First-principles data

RhCu4Al5 (P4/m) was studied in PET-MAD-S 1.6 (machine-learned potential), where its unit cell volume equals 129.6 Å³ and its number of atoms in the cell equals 10.
Within GGA-PBEsol, LaPb3 (R-3m) is found to have a conventional cell volume (hexagonal axes, 12 atoms) of 349.0 Å³.
Al6Ni4La (P-6m2, no. 187) was studied in r²SCAN, where its cell volume V equals 165.1 Å³ and its number of formula units Z equals 1.
TiMgN2 (P6_3/mmc, no. 194) was studied in r²SCAN+rVV10, where its volume of the conventional unit cell equals 77.92 Å³, its number of atoms in the cell equals 8 and its volume per atom equals 9.740 Å³.
Ir6VTi5 (Immm, no. 71) was studied in r²SCAN, where its unit cell volume (Z = 2) equals 353.2 Å³.
Zn5AuCa6 (Cmmm, no. 65) was studied in PET-OMat-S (machine-learned potential), where its unit cell volume (Z = 2) equals 596.9 Å³.
Within r²SCAN, PbPtNb6 (F4_132, no. 210) is found to have a cell volume (64 atoms) of 1162 Å³.
Within B3LYP, α-Dy2S3 is found to have a cell volume (Z = 4) of 449.8 Å³ and a volume per atom of 22.49 Å³.